At the LAK level, Sn3SeTe2 (space group P-3m1) (+1% uniaxial strain along [0001]) shows a strain energy of 0.477 meV per atom and a uniaxial stress (tension positive) of 0.474 GPa.
According to HSE06, Mo<sub>3</sub>V<sub>5</sub> (space group Cmmm, No. 65) has a density of states within about 0.2 eV of the Fermi energy of 0.835 states/eV per atom.
At the r2SCAN+U level, SnCr<sub>2</sub>TlO<sub>8</sub> (space group C2/m, No. 12) shows a Cr spin moment magnitude (with SOC) of 0.43 μB and a total spin magnetic moment with spin-orbit coupling of 1.00 μB per formula unit.
According to r²SCAN, Ru<sub>Si</sub><sup>0</sup> (next to 6 Ru and 3 Zr) in RuZrSi (space group Cc, No. 9) (36-atom cell, from the pure elements) has a ΔE<sub>f</sub> of 2.2 eV.
At the r²SCAN level, Ga<sub>5</sub>Co<sub>4</sub>Fe (space group P4/mmm, No. 123) shows a total magnetic moment per atom of 0.2 μB per atom.
At the r2SCAN+rVV10 level, C<sub>15</sub>H<sub>14</sub>N<sub>4</sub>O<sub>6</sub> (space group P-1, No. 2) shows a CBM effective mass of 16.00 m_0.
At the r2SCAN+rVV10 level, Sr3O2I2 (space group C2/m) shows an electron effective mass m<sub>n</sub>* (density of states) of 0.56 m_0, an effective density of states at the conduction band edge at 300 K of 1e+19 per cm³, an energy separation to the next conduction band of 0.86 eV, an effective mass (holes) of 7.1 m_0, a valence-band density-of-states effective mass of 13 m_0 and a N<sub>v</sub> at 300 K of 1.1e+21 per cm³.
According to r²SCAN, In<sub>2</sub>La<sub>3</sub>Ba (space group Pm, No. 6) has a N_5d(E<sub>F</sub>) of Ba in states/(eV·Ba atom) of 0.32, a N_5d(E<sub>F</sub>) of La in states/(eV·La atom) of 0.68, a N_4f(E<sub>F</sub>) of La in states/(eV·La atom) of 0.072, a N_5s(E<sub>F</sub>) of In in states/(eV·In atom) of 0.013 and a N_5p(E<sub>F</sub>) of In in states/(eV·In atom) of 0.34.